First-principles data

1. Ca5FeSi6O18 (space group P-1): r2SCAN+U B/G 2.05, longitudinal sound velocity vL 7.53 km/s, vt 4.09 km/s, vm 4.57 km/s, characteristic Debye temperature Θ 581 K, κL,min 1.6 W/(m K)
2. Ti6Co5Cu (space group Immm): r²SCAN magnetic polarization J 0.25 T, spin polarization at EF 39 %
3. LiTl2CuSe2 (space group Ibam): r2SCAN+rVV10 electron mass parallel to the a-axis 0.19 m0, electron effective mass along b 0.29 m0, electron m* (∥ c) 0.42 m0
4. Ca2AuAs (space group #225): r²SCAN electron Fröhlich parameter αe 0.218, polaron binding energy E_pol (electron) 4.8 meV, electron polaron effective mass 0.17 m0, dimensionless Fröhlich hole–phonon coupling constant 0.142, E_bind of the hole polaron 3.1 meV, h⁺ polaron eff. mass 0.10 m0
5. rock salt RbBr (space group #225): HSE06 optical permittivity ε_opt 2.36; vs expt.: electronic permittivity 2.33
6. La(CN2)F (space group Cmcm), electrons: r2SCAN + spin-orbit coupling peak thermoelectric power factor per relaxation time at 300 K 3.9 ×10¹⁰ W/(m K² s), peak thermoelectric power factor per relaxation time at 600 K 10 ×10¹⁰ W/(m K² s), peak thermoelectric power factor per relaxation time at 900 K 16 ×10¹⁰ W/(m K² s)
7. P-phase NaNbO3: r²SCAN magnetic moment per atom 0.0 μ_B/atom
8. La7TcBr12 (space group R-3): r2SCAN+rVV10 calculated energy gap 0.2 eV
9. La4Pd12Cu (space group Im-3m): r²SCAN mean Bader basin volume V_Bader of La 19.0 Å³, mean Bader basin volume V_Bader of Pd 18.8 Å³, mean Bader basin volume V_Bader of Cu 12.6 Å³
10. SrCo5P3 (space group Cmcm): r²SCAN shortest Co–P bond length 2.15 Å, shortest Sr–P bond length 3.06 Å
11. thiourea (CH4N2S) (space group #62), -1.2% uniaxial strain along [001]: r²SCAN calculated direct gap Eg,dir 3.821 eV
12. Ba3Ag (space group #63): r²SCAN d ln M/d ln V -0.13, bulk modulus −V(∂P/∂V) 10.4 GPa